Computed values

crystal & space group & method & result \\
\hline
monoclinic Ir(HF$_{2}$)F$_{4}$ & C2/m, #12 & r2SCAN+rVV10 & electron mass (at 4° from a) 14 m_e; electron mass (at 4° from the normal to the ab plane) 28 m_e; electron mass (along b) 36 m_e \\
monoclinic Al$_{2}$Si$_{2}$O$_{7}$ & C2/c, #15 & r2SCAN & electron mass (at 9° from a) 0.44 m_e; electron mass (along b) 0.45 m_e; electron mass (at 9° from the normal to the ab plane) 0.45 m_e \\
monoclinic Cs$_{2}$KBO$_{3}$ & C2, #5 & r2SCAN & electron mass (at 2° from the normal to the bc plane) 0.49 m_e; electron mass (along b) 0.53 m_e; electron mass (at 2° from c) 0.59 m_e \\
CaEuNCl & R3m & r2SCAN & electron mass (in the ab plane) 0.69 m_e; electron mass (along c) 1.1 m_e \\
orthorhombic CsNpOsO$_{6}$ & Imma, #74 & r2SCAN & electron mass (along c) 1.5 m_e; electron mass (along a) 2.9 m_e; electron mass (along b) 5.0 m_e \\
triclinic C$_{18}$H$_{38}$N$_{4}$O$_{8}$ & P$\bar{1}$, #2 & r2SCAN+rVV10 & electron mass (at 9° from b) 2.8 m_e; electron mass (at 11° from the normal to the bc plane) 6.3 m_e \\
monoclinic Rb$_{2}$NbCl$_{4}$F$_{2}$ & C2/m, #12 & r2SCAN+rVV10 & electron mass (along b) 8.7 m_e; electron mass (along a) 12 m_e \\
orthorhombic RuBr$_{3}$ (ruthenium(III) bromide) & Pmmn, #59 & r2SCAN+rVV10 & electron mass (along a) 0.71 m_e; electron mass (along c) 2.4 m_e; electron mass (along b) 11 m_e \\
trigonal TlHoGeBr$_{6}$ & P312, #149 & r2SCAN+rVV10 & electron mass (in the ab plane) 1.4 m_e; electron mass (along c) 0.87 m_e \\
monoclinic CsLa$_{3}$CCl$_{6}$ & C2/m, #12 & r2SCAN+rVV10 & electron mass (normal to the bc plane) 0.19 m_e; electron mass (along c) 1.3 m_e \\
tetragonal CaCu$_{2}$F$_{6}$ & I4/mmm, #139 & r2SCAN & electron mass (in the ab plane) 4.7 m_e; electron mass (along c) 2.8 m_e \\
triclinic Li$_{4}$MnO$_{4}$ & P$\bar{1}$, #2 & r2SCAN+U & electron mass (at 5° from a) 0.71 m_e; electron mass (at 5° from the normal to the ab plane) 2.1 m_e \\
RbPoS3 & P-1 & r2SCAN+rVV10 & electron mass (at 10° from a) 0.24 m_e; electron mass (at 11° from the normal to the ac plane) 1.1 m_e; electron mass (at 18° from the normal to the ab plane) 3.4 m_e \\
rhombohedral Zr$_{2}$Ru$_{3}$Bi$_{2}$ & R3m, #160 & r2SCAN & electron mass (in the ab plane) 0.60 m_e; electron mass (along c) 0.46 m_e \\
rhombohedral Cs$_{3}$TeO$_{3}$F$_{3}$ & R3, #146 & r2SCAN & electron mass (in the ab plane) 0.73 m_e; electron mass (along c) 0.70 m_e \\
MnCl3 & C2/c & r2SCAN+U+rVV10 & electron mass (along b) 4.2 m_e; electron mass (at 2° from [101]) 12 m_e \\